First-principles data

With DFT (PBE), we obtain for Ga2In2PSbAs2 [C2] a volume of the unit cell of 435.5 Å³ and a number of formula units Z of 2.

Calculations on Bi3LaTeO8 [Cm] with r2SCAN meta-GGA yield a conventional cell volume (26 atoms) of 454.0 Å³.

With r2SCAN meta-GGA, we obtain for V3Co [Pm-3n] a unit-cell volume (Z = 2) of 98.32 Å³ and a volume per atom of 12.29 Å³.

With r2SCAN+rVV10, we obtain for AuSe [I4/m] a cell volume V (Z = 8) of 378.2 Å³.

With rigid-ion Morse (force field), we obtain for Zn7MgO8 [P3m1] a unit-cell volume of 186.9 Å³ and a number of formula units Z of 1.

Calculations on Ni6PdCo [P4/mmm] with MACE-MPA-0 (machine-learned potential) yield a unit cell volume of 92.40 Å³ and a number of formula units Z of 1.

Calculations on ZnMgSiO4 [P2/m] with DFT (PBEsol) yield a cell volume of 126.2 Å³, a number of atoms in the cell of 14 and a volume per atom of 9.017 Å³.

Calculations on laitakarite (Bi4Se3) [R-3m] with r2SCAN+rVV10 yield a cell volume V (hexagonal axes) of 643.6 Å³, a number of formula units Z of 3 and a volume per atom of 30.65 Å³.

Calculations on BaHfSn2O7 [Imma] with r2SCAN meta-GGA yield a unit-cell volume of 587.6 Å³ and a number of atoms in the cell of 44.

Calculations on Ca2SbBr [R-3m] with r2SCAN+rVV10 yield a volume of the conventional unit cell (hexagonal axes, Z = 3) of 376.2 Å³ and a volume per atom of 31.35 Å³.

Calculations on Hg2Cu4SiGeS8 [Pm] with r2SCAN meta-GGA yield a volume of the conventional unit cell of 312.9 Å³ and a number of formula units Z of 1.

With r2SCAN+rVV10, we obtain for AlZr3 [Pm-3m] a volume of the unit cell of 83.12 Å³ and a number of formula units Z of 1.

With r2SCAN+rVV10, we obtain for TaSnS4 [P21/m] a unit cell volume of 257.0 Å³ and a number of atoms in the cell of 12.

With PET-MAD-S 1.6 (machine-learned potential), we obtain for Ir2V3Zr3 [Pmm2] a volume of the conventional unit cell of 133.8 Å³ and a number of atoms in the cell of 8.

Calculations on CdVI4 [C2/m] with rVV10 yield a volume of the conventional unit cell (12 atoms) of 414.4 Å³ and a volume per atom of 34.53 Å³.

With optB86b-vdW, we obtain for ZrSe5 [Cmcm] a unit cell volume of 628.2 Å³ and a number of formula units Z of 4.